First-principles data

MACE-MPA-0 (machine-learned potential) run on Ti3MoSi2 (Fmm2) finished: volume of the conventional unit cell (24 atoms) = 360.4 Å³
r2SCAN+rVV10 run on Ta2ICl (P-6) finished: volume of the conventional unit cell = 338.2 Å³, number of atoms in the cell = 12
PET-OMat-S+D3(BJ) (machine-learned potential) run on CsSnTeS2 (P1) finished: conventional cell volume (Z = 2) = 350.8 Å³, volume per atom = 35.08 Å³
r2SCAN run on Ga5Al2P4As3 (R3m) finished: conventional cell volume (hexagonal axes, Z = 3) = 897.2 Å³, volume per atom = 21.36 Å³